First-principles data

* monoclinic Mo$_{2}$O$_{12}$Y$_{5}$ (C2), neutral Y vacancy defect, Y-rich chemical potential, lattice site 4c, frac. coords. [0.19, 0.5, 0.32]: r2SCAN+U change of net moment -3 μB
* spinel Mn$_{2}$O$_{4}$Zn, neutral Zn vacancy defect, Zn-rich limit: r2SCAN+U change of net moment 2 μB
* tetragonal GeHf$_{3}$O$_{8}$ (I$\bar{4}$2m), neutral Ge vacancy defect, Ge-rich limit: r2SCAN change of net moment 0.0 μB
* monoclinic CaFeLaO$_{6}$V (Pc), neutral O vacancy defect, 2a site (0.06, 0.03, 0.29), O-rich conditions: r2SCAN+U change of net moment 0.0 μB